Simulation summary

MACE-MPA-0 (machine-learned potential) gives ZnCuCoZr (F-43m) a min. optical phonon freq. at Γ (imag. as negative) of 111.3 cm^-1.
r²SCAN+rVV10 predicts that zinc tin diarsenide (ZnSnAs2) (P-4m2) (at 300 K) has a lattice thermal conductivity κL of 21 W m-1 K-1, a phonon thermal conductivity of the isotopically pure crystal of 22 W m-1 K-1, a lattice thermal conductivity κL for 100 nm grains of 8.2 W m-1 K-1, a phonon thermal diffusivity of 14 mm²/s, a heat capacity at constant volume (Cv) of 1.57 MJ/(m³ K) and an anharmonic phonon linewidth as a percentage of phonon frequency (weighted by heat capacity) of 1.1. In experiments on ZnSnAs2 (chalcopyrite, I-42d), the thermal conductivity is 15 W/(m K) (300 K).